DFT results

r²SCAN+U run on rhombohedral F12Ni3PdRb2 in No. 166 finished: average electron effective mass = 7.80 m₀
r2SCAN run on tetragonal AlIr4La2Sn3 in No. 115, Cd_Al defect, 1 in every 4 substituted finished: length of lattice vector a = 4.409 Å, unit-cell parameter c = 10.99 Å, mean dopant–neighbour distance over the 4 closest atoms = 2.793 Å, ΔV_atom/V_atom = 0.690 %
r2SCAN run on Ca2NCl in R-3m, at 600 K finished: a-axis lattice thermal conductivity of a single 100 nm grain = 3.7 W/mK, lattice contribution to the thermal conductivity along b within one grain of size 100 nm = 3.7 W/mK, c-axis κ_ph within one 100 nm crystallite = 1.7 W/mK
r2SCAN run on orthorhombic Au3Ca4Cu in No. 25 finished: average QTAIM atomic volume of Ca = 15.1 Å^3, average QTAIM atomic volume of Cu = 29.6 Å^3, average QTAIM atomic volume of Au = 36.4 Å^3
r2SCAN run on Sc4Cr2In3C3 in C2/c finished: DOS(E_F) = 0.32 per eV per atom
r2SCAN run on rhombohedral As4B2In3N in No. 160 finished: electronic density of states near the Fermi level (within about 0.2 eV) = 0.120 states/eV per atom
r2SCAN run on Nb6PtSb in Pm-3 finished: free-carrier plasma energy without interband screening = 2.82 eV, lowest volume plasmon energy E_p = 20.37 eV, plasmonic figure of merit −ε′/ε″ at 633 nm = 0.21, α_s (opaque sample) = 35 %, daylight transmittance of a 10 nm film = 14 %, mean interband ε″ (800–2500 nm) = 57
r2SCAN run on rhombohedral CoFe6Pd in No. 166 finished: λ at the reflectance dip = 430 nm, reflectance at the local minimum of the reflection spectrum = 49 %
the RPA on formation and cohesion (on r²SCAN's orbitals) run on tetragonal BeCu3 in No. 123 finished: E_f (RPA) = -0.03 eV per atom, RPA atomization energy per atom = 3.27 eV per atom
SevenNet-l3i5 (machine-learned potential) run on rhombohedral AuOSY in No. 166 finished: lowest zone-centre optic mode frequency (negative when imaginary) = -88.61 cm-1
r²SCAN+U run on monoclinic HfO5SrV in No. 15 finished: θ_CW = 3.5 K
r²SCAN+U run on Cu2FeCrO4 in P-3m1 finished: bulk modulus B_0 = 169 GPa
HSE06 run on monoclinic As3PSi2Zn2 in No. 5, Li_Zn defect finished: charge-state transition level (0/−1) referenced to the VBM = 0.03 eV, charge-state transition level (0/−1) under the CBM = 1.76 eV
evGW0@r²SCAN run on LiBGeS4 in I-4, I-4 order with 78% unlike pairs finished: calculated band gap = 3.22 eV
r2SCAN run on cubic Ba2O6SbTl in No. 225 finished: bulk modulus B_0 = 134 GPa
r²SCAN+rVV10 run on C10H19Br2N3 in P21 finished: splitting of the top two valence bands = 0.00 eV